{"formula": "MoCuO₄", "sg": "Cmcm, #63", "case": "neutral Mo vacancy, 36 atoms per supercell", "xc": "HISS", "calculated largest energy gap near the Fermi level [eV]": 4.206, "calculated occupied-unoccupied gap [eV]": 4.206, "net spin magnetic moment per cell [μB]": 10, "largest single-site spin moment (m_max) [μB]": 0.957}
{"formula": "β-ZnP₂", "sg": "P2₁/c, #14", "case": "P vacancy, 4e site at (0.38, 0.57, 0.72), most favorable growth conditions for the defect", "xc": "r2SCAN with HSE06 band edges", "defect formation energy of the 0 charge state for E_F at the valence band edge [eV]": 2.15}
{"formula": "BaCaF", "sg": "P4/nmm", "xc": "r2SCAN+rVV10", "magnetic moment per atom [μB per atom]": 0.0}
{"formula": "chlorine on an interstitial interface site of an Er₃Si₅(0001) film on Si(111)", "case": "1.3·10¹⁴ at./cm²", "xc": "r²SCAN", "remark": "another sort of site lies lower; a lone dopant may differ; an idealized interface; this method failed its lab check", "ΔE_seg (bulk Si → interface) [eV]": -3.13, "bulk-to-interface segregation energy ΔE_seg (Er₃Si₅ bulk reference) [eV]": -0.73, "impurity energy in bulk Er₃Si₅ relative to bulk silicon [eV]": -2.41, "Schottky barrier height change for electrons relative to the clean interface [eV]": 0.03}